Simulation summary

## NbIrCuIn (F-43m, #216)
r2SCAN results
shear elastic modulus: 31.2 GPa
Young's modulus (Y): 88.8 GPa
Poisson's ratio: 0.42
mass per unit volume: 12 g/cm³
bulk modulus of elasticity: 197 GPa
elastic anisotropy index Aᵁ: 24

## PtSi2 (P21/c, #14)
r2SCAN results
shear elastic modulus: 79 GPa
Young's modulus (Y): 201 GPa

## WSi2 (Fddd, #70)
r2SCAN results
shear elastic modulus: 134 GPa
Young's modulus (Y): 338 GPa
experimental value: WSi2 (I4/mmm): shear modulus = 204 GPa, Young's modulus = 468 GPa

## Ni5O6 (C2/m, #12)
r2SCAN+U results
shear elastic modulus: 90 GPa
Young's modulus (Y): 228 GPa